Computed values

Au₃ZnAl (Cmcm) | r²SCAN | theoretical band gap with spin-orbit coupling: 0.00 eV
BaPdO₃ (Pm3̄m) | LAK | density of states within about 0.2 eV of the Fermi level: 1.017 states/eV per atom | energy relative to the P63mc structure: 156.8 meV/atom
Ce₂SnAt₂ (R3̄m) | r2SCAN+rVV10 (remark: One compound that might be among its lowest competing phases, Ce11Sn10 (structure by analogy, space group I4/mmm, with 42 atoms in its primitive cell), went uncalculated, so the energy above the hull may be too low) | energy above hull: 0.0 meV/atom
NpP2S6 (P42/m) | r2SCAN+rVV10 shifted to the HSE06 gap | refractive index at long wavelengths: 2.41 | electronic permittivity: 5.82 | refractive index at 589 nm: 2.71 | birefringence at long wavelengths: 0.230 | birefringence at 589 nm: 0.348 | onset of direct absorption at 1 per μm: 1.97 eV
junction between β-(AlₓGa₁₋ₓ)₂O₃ (x = 0.125) and β-(InₓGa₁₋ₓ)₂O₃ (x = 0.125), (010) orientation, at the in-plane lattice constant of β-In₀.₂₅Ga₁.₇₅O₃ | a dielectric-dependent hybrid with spin–orbit coupling (remark: this method failed a lab check: barrier for holes) | hole barrier from the first layer into the second: 0.104 eV
NbWIr₆ (P6̄m2) | rMS-RPBEl | energy of formation: -0.52 eV per atom
ZrTiCSb (P3̄m1) | r²SCAN | unscreened plasma energy of free electrons: 4.47 eV | least unscreened plasma energy over polarisations: 3.56 eV | lowest plasmon: 18.74 eV | plasmonic quality −ε1/ε2 at 633 nm: 0.09 | sunlight absorbed by an opaque piece: 43 % | daylight through a 10 nm film: 30 %
CaNiZnAl₂ (I4mm), on the lattice of SrNiZnAl2 | HSE06 | density of states within about 0.2 eV of the Fermi level: 0.457 states/eV per atom
Y₂Pd₂O₅ (P4₂/m) | r²SCAN | rms displacement along one axis at 0 K (Y): 0.037 Å | rms displacement along one axis at 0 K (Pd): 0.032 Å | rms displacement along one axis at 0 K (O): 0.054 Å
CuBS₂ (I4̄2d) | MS2 (remark: doubtful: it includes the strain energy of another functional's geometry) | energy of formation: -0.37 eV per atom
K₄AgPu₃O₁₂ (C2/m) | r2SCAN+U | energy above hull: 14 meV/atom | density: 6.33 g/cm³
MgSnAsP (I2₁2₁2₁), carbon at the arsenic position, in the growth that favours it most | r2SCAN+rVV10 with HSE06 band edges | formation energy with Fermi level at valence band top (charge +1): 3.59 eV | formation energy with Fermi level at valence band top (charge 0): 3.57 eV | formation energy with Fermi level at valence band top (charge -1): 3.62 eV
BaF₃ (P2₁/m) | r²SCAN | theoretical least direct gap slope with log volume: -0.58 eV | log moment slope with log volume: -0.01 | hydrostatic bulk modulus: 45.4 GPa
KAgMgS₂ (P2/c) | AM05 | energy of formation: -0.92 eV per atom
Li₅ReO₆ (C2/m), lithium vacancy, site 4h at 0 0.17 0.5, in the growth that favours it most | r2SCAN with HSE06 band edges | formation energy with Fermi level at valence band top (charge +1): 1.33 eV | formation energy with Fermi level at valence band top (charge 0): 1.87 eV | formation energy with Fermi level at valence band top (charge -1): 3.31 eV
RbLiCl2 (Cmcm) | LDA | volume: 24.3 Å³ per atom
ordered Na₃OCl₀.₅Br₀.₅ (Cmmm) | WC | volume: 18.7 Å³ per atom
ThNiRhGa₂ (P4/nmm) | r²SCAN | energy of formation: -0.77 eV per atom
Sr₃H₅Cl (Cmcm) | r²SCAN | mean Bader basin volume (Sr): 19.0 Å³ | mean Bader basin volume (H): 12.6 Å³ | mean Bader basin volume (Cl): 32.8 Å³
Cu2CdSiSe4 (I-42m), holes | HSE06 with spin–orbit coupling | highest power factor over relaxation time (300 K): 13 ×10¹⁰ W/(m K² s) | highest power factor over relaxation time (600 K): 45 ×10¹⁰ W/(m K² s) | highest power factor over relaxation time (900 K): 77 ×10¹⁰ W/(m K² s)
CdSiP₂ chalcopyrite, -1.6% uniaxial strain along [110] | GLLB-SC | theoretical smallest direct gap: 2.442 eV [experiment: unstrained CdSiP2 (chalcopyrite, I-42d): smallest direct gap 2.75 eV (300 K, electroreflectance)]
NiTa2F12 (P-1) | r2SCAN+U+rVV10 | site moments (Ni): 1.77 μB
ScGaTe₂ (R3̄m) | r2SCAN+rVV10 | absorption of a small sphere in water (400 to 700 nm): 7.5 μm²/μm³ | absorption of a small sphere in water (700 to 1350 nm): 0.78 μm²/μm³
NaMnPuBr₆ (P3̄1c) | r2SCAN+U+rVV10 | theoretical band gap: 1.07 eV
Gd₄NiO₄Se₄ (C2/m) | r²SCAN | theoretical band gap: 1.02 eV
CeNi2As2 (P4/nmm) | r²SCAN | mean Bader charge (Ce): 1.55 e | mean Bader charge (Ni): -0.15 e | mean Bader charge (As): -0.63 e
C₂₂H₁₄N₂O₂S (C2/c), +0.8% biaxial strain in the (100) plane | HSE06+D3(BJ) | theoretical band gap: 2.46 eV
Cs₃NdSb₂O₆ (P3̄m1) | r2SCAN shifted to the HSE06 gap | refractive index at long wavelengths: 1.88 | electronic permittivity: 3.54 | refractive index at 589 nm: 1.94 | birefringence at long wavelengths: 0.068 | birefringence at 589 nm: 0.083 | Abbe number: 22
Cu₂CoMn₃(PO₄)₆ (P1) | r2SCAN+U | energy above hull: 55 meV/atom | density: 3.65 g/cm³
Fm3̄m sodium chloride (100)/F4̄3m aluminum arsenide (100) stack | r2SCAN+rVV10 | work of separation: 0.47 J/m² | shortest distance across: 2.82 Å | interface dipole: -2.38 eV
Ba3SrSi2 (Pmc21), holes | HSE06 with spin–orbit coupling | highest power factor over relaxation time (with a coefficient of at least 100 microvolt per K, 300 K): 4.7 ×10¹⁰ W/(m K² s)
ZrVS4 (C2/m) | r2SCAN+rVV10 | shortest contact between layers: 3.46 Å